monoclinic ordered Hf1.25Zr0.75S (Cm) by r²SCAN → density of electronic states g(E) within roughly 0.4 eV on either side of the Fermi level 0.321 states/eV per atom, maximum zone-centre phonon frequency ω_max of the modelled cell 362.9 cm^-1, Zr2S–Hf2S mixing energy (P-3m1 endmembers as reference) 2.497 meV atom⁻¹
monoclinic LaAg4Si2 (P2/m) by GGA-PBEsol → density of electronic states g(E) within roughly 0.4 eV on either side of the Fermi level 0.334 states/eV per atom
monoclinic Hf5C4N (C2/m), molybdenum substituting for hafnium (Mo_Hf) (site 1 of 3), 1 in every 15 substituted by HSE → density of electronic states g(E) within roughly 0.4 eV on either side of the Fermi level 0.142 states/eV per atom
monoclinic Ti2RhNi8 (C2/m), in the V2RhNi8 lattice by r²SCAN → density of electronic states g(E) within roughly 0.4 eV on either side of the Fermi level 1.049 states/eV per atom
trigonal Ta2W2S7Se (P3m1) by rVV10 → density of electronic states g(E) within roughly 0.4 eV on either side of the Fermi level 0.465 states/eV per atom, Voigt–Reuss–Hill shear modulus 32.85 GPa, E_VRH 80.91 GPa, elastic constant C11 163.3 GPa, elastic constant C12 23.49 GPa, elastic constant C13 20.44 GPa
orthorhombic Ti2Cu3Al3 (Pmmm) by AM05 → density of electronic states g(E) within roughly 0.4 eV on either side of the Fermi level 0.732 states/eV per atom
tetragonal InGaAsSb (P4mm), selenium substituting for arsenic (Se_As), 1 in every 8 substituted by GGA-PBEsol → density of electronic states g(E) within roughly 0.4 eV on either side of the Fermi level 0.393 states/eV per atom
CaAg6In6 (C2/m), neutral C interstitial, 26-atom cell by HSE → density of electronic states g(E) within roughly 0.4 eV on either side of the Fermi level 0.274 states/eV per atom